## Sr2P2O7 [C2/m]
HSE06 results
calculated band gap: 6.73 eV

## MgCN2 [P6_3/mmc], uniaxial [1-100] strain of -3.6%, laterally clamped
B3LYP results
calculated band gap: 5.21 eV

## VS [P-6m2], on the lattice of TiS
PBEsol+DMFT results
calculated band gap: 0.00 eV

## HgCdPb2Se4 [P3m1]
HSE06 results
calculated band gap: 1.09 eV

## NbZrO4 [I4_1md]
HSE06 results
calculated band gap: 0.84 eV

## Hf3MgC [Pm-3m], in the MgTi3C lattice
PBEsol results
calculated band gap: 0.00 eV

## BiIrCa2N [P4/mmm]
r2SCAN results
calculated band gap: 0.00 eV

## Ta2O5 [C2/m], uniaxial [100] strain of +2.4%, laterally clamped
HSE06 results
calculated band gap: 4.50 eV
observed: unstrained Ta2O5 (phase not stated): band gap 4.0 eV

## WRu8 [I4/mmm]
r²SCAN+D3(BJ)+SOC results
calculated band gap: 0.00 eV

## BiZnMgSbN4 [Pc]
PBEsol results
calculated band gap: 0.89 eV

## GeSi2 [I-4m2], +2.4% uniaxial strain along [001]
GLLB-SC results
calculated band gap: 0.76 eV

## NbHfSr2O6 [C2/m]
r2SCAN results
calculated band gap: 0.00 eV

## Mn2SSe2, free-standing 2D crystal
HSE06 results
calculated band gap: 0.00 eV

## Ag2PdMg [P4/mmm]
r2SCAN results
calculated band gap: 0.00 eV

## Sr2Ti2AsF5 [P2/c]
r²SCAN+U results
calculated band gap: 0.00 eV

## ordered LiCl0.5I0.5 [I-42d]
GW (G0W0 from r²SCAN) results
calculated band gap: 6.99 eV

## Al2Mg2S3Te2 [P-3m1], -0.8% (0001) biaxial strain
mTASK results
calculated band gap: 3.80 eV

## Zn2HgCd2S5 [R3m]
HSE06 results
calculated band gap: 1.69 eV

## GeAs2Se4 [R-3m]
DD-r²SCANH with spin-orbit coupling results
calculated band gap: 0.67 eV

## AgPt2Mg4 [R-3m], -2.4% (0001) biaxial strain
r2SCAN results
calculated band gap: 0.00 eV

## TaNa3F8 [C2/c], +2% biaxial strain in (100), no Poisson relaxation
HSE06 results
calculated band gap: 7.07 eV

## In5Se5Br [Pmn2_1]
HSE06 results
calculated band gap: 1.20 eV

## Zn2AuMg3 [P4/mmm]
HSE06 results
calculated band gap: 0.00 eV

## WRb4O5 [I4]
HSE06 results
calculated band gap: 4.26 eV